Computed values

* Mg2Zn3O5 (I4/mmm): DFT (r2SCAN) volume 9.6 Å³/atom
* MgHgTe2 (I-42d): HSE06+SOC undoped Seebeck coefficient with scattering by density of states (900 K) -756 μV/K
* CaInNbO5 (C2/c), holes: HSE06+SOC highest power factor over relaxation time (300 K) 13 ×10¹⁰ W/(m K² s), highest power factor over relaxation time (600 K) 19 ×10¹⁰ W/(m K² s), highest power factor over relaxation time (900 K) 21 ×10¹⁰ W/(m K² s)
* Ti2TaNb (P4/mmm): DFT (r2SCAN) states at the Fermi level 1.18 per eV per atom
* Y5ZrRu6 (Immm): DFT (r2SCAN) (remark: metallic, and in good metals electrons carry most of the heat) bulk over shear modulus 2.31, longitudinal sound speed 4.96 km/s, transverse sound speed 2.60 km/s, mean sound speed 2.91 km/s, Debye temperature 324 K, minimum lattice thermal conductivity 0.79 W/(m K)
* MoSiO5 (Cc): r2SCAN+rVV10 volume 12.9 Å³/atom
* Mg2PtRhCu4 (I4/mmm): DFT-PBEsol calculated band gap 0.00 eV
* CaSn (Cmcm): PET-OMAD-S (machine-learned potential) (remark: without LO-TO splitting) highest zone-center phonon frequency 181 cm-1